Calculated properties

* Bi<sub>2</sub>TeO<sub>6</sub> (Cmce, orthorhombic), +2% uniaxial strain along [010], other dimensions held: DFT (r2SCAN) calculated energy band gap 1.98 eV
* MnV<sub>2</sub>Ti (Immm, orthorhombic): HSE12s calculated energy band gap 0.00 eV
* PtZr<sub>2</sub>Si (Amm2, orthorhombic): DFT (r2SCAN) calculated energy band gap 0.00 eV
* CdPt<sub>5</sub>Co<sub>4</sub> (P4/mmm, tetragonal), on the lattice of Co4Pt5Zn: hybrid DFT (HSE06) calculated energy band gap 0.00 eV
* ZnAgCuBr<sub>4</sub> (P1, triclinic): GW (G0W0@r2SCAN) calculated energy band gap 2.68 eV
* Hf<sub>2</sub>B<sub>3</sub> (Cmcm, orthorhombic): HSEsol calculated energy band gap 0.00 eV
* SrKI<sub>3</sub> (Cmcm, orthorhombic): DFT (r2SCAN) calculated energy band gap 4.27 eV
* Ta<sub>4</sub>SiB<sub>4</sub> (Immm, orthorhombic): DFT (r2SCAN) calculated energy band gap 0.00 eV
* ThBaAs<sub>2</sub> (R-3m, rhombohedral): r2SCAN+rVV10 calculated energy band gap 0.54 eV
* C18H22CuN4O8S2 (P-1): hybrid DFT (HSE06) calculated energy band gap 2.50 eV
* PtCo3Ge2 (P4mm): hybrid DFT (HSE06) calculated energy band gap 0.00 eV
* C<sub>30</sub>H<sub>18</sub>N<sub>6</sub> (P-1, triclinic): hybrid DFT (HSE06) calculated energy band gap 2.85 eV